Computed values

compound  space group  method  result
Sr5Fe5O14  Pmmm  r²SCAN+U  Sr 4d projected DOS at the Fermi level (states/eV per Sr atom) 0.002; Fe 3d projected DOS at the Fermi level (states/eV per Fe atom) 0.085; O 2p projected DOS at the Fermi level (states/eV per O atom) 0.085
CaNiGe2  Cmcm, No. 63  DFT-r2SCAN  percent change in lattice parameter a per 1% change in volume 0.49; percentage b-axis strain at 1% volumetric strain 0.19; relative change in cell parameter c (%) for a relative volume change of 1% 0.33